Computed values

At the HSE06 level, cubic titanium carbide (+1% strain applied along the [111] axis) shows a density of states within about 0.2 eV of the Fermi energy of 0.098 states/eV per atom, an energy relative to the unstrained structure of 1.451 meV atom⁻¹ and an applied uniaxial stress (σ > 0 for tension) of 4.875 GPa.